| formula | symmetry | case | theory | remark | result |
|---|---|---|---|---|---|
| CHf2 | Fd-3m | - | r2SCAN meta-GGA | - | partial DOS of Hf 5d states at EF per eV and Hf atom 0.37; partial DOS of C 2p states at EF per eV and C atom 0.11 |
| Ca2SnTe3 | Immm | - | r²SCAN+rVV10 | - | stiffness coefficient c11 74.6 GPa; stiffness coefficient c12 11.3 GPa; stiffness coefficient c13 40.8 GPa; stiffness coefficient c22 110 GPa; stiffness coefficient c23 11.5 GPa; stiffness coefficient c33 77.3 GPa |
| Pb2ZrSnO6 | Pmm2 | +2% biaxial strain in the (001) plane, other dimensions held | WC | - | computed lowest direct bandgap 2.405 eV |
| BrILu2S2 | Pmm2 | - | HSE06+D3(BJ) | without LO-TO splitting | highest-frequency Γ mode without LO–TO splitting 334 cm⁻¹ |
| Dy3Li4ScSe8 | R-3m | - | r2SCAN meta-GGA | - | Sc–Se nearest-neighbor distance 2.75 angstrom; Li–Se nearest-neighbor distance 2.80 angstrom; Dy–Se nearest-neighbor distance 2.83 angstrom |
| BaCa2N4W | Pmn21 | - | r2SCAN meta-GGA | - | energy above the convex hull 44 meV/atom; cohesive energy of the solid 5.37 eV atom⁻¹; calculated density 5.15 g cm⁻³; formation energy per atom including spin-orbit coupling -1.198 eV atom⁻¹ |
| As2MoNb | Imm2 | - | PET-OMat-S (machine-learned potential) | - | frequency of the lowest Γ-point optical mode (negative values denote imaginary frequencies) 133.7 cm⁻¹ |
| Br6NaPu2 | R3 | - | r²SCAN+U | - | net magnetization 0.39 T |
| V8Ga2C3N3 | P-3m1 | - | r2SCAN meta-GGA | - | average atomic basin volume of vanadium from Bader analysis 8.5 Å^3; average atomic basin volume of gallium from Bader analysis 18.0 Å^3; average atomic basin volume of carbon from Bader analysis 10.4 Å^3; average atomic basin volume of nitrogen from Bader analysis 10.2 Å^3 |
| YPd7Te2 | I4/mmm | - | r2SCAN meta-GGA | - | R at λ = 450 nm 49 %; R at λ = 550 nm 55 %; R at λ = 633 nm 54 %; R at λ = 650 nm 55 % |
| Ag4NiTi4 | I4/mmm | - | r2SCAN meta-GGA | - | calculated density 7.71 g cm⁻³; energy above the convex hull of competing phases 16 meV/atom; cohesive energy of the solid 3.98 eV atom⁻¹; N(EF) 0.54 per eV per atom |
| matlockite-type SrClF | P4/nmm | at 600 K | r2SCAN meta-GGA | - | frequency at which the normalised accumulated lattice thermal conductivity for 100 nm crystallites reaches 50% 80 cm⁻¹; frequency at which the normalised accumulated lattice thermal conductivity for 100 nm crystallites reaches 90% 239 cm⁻¹ |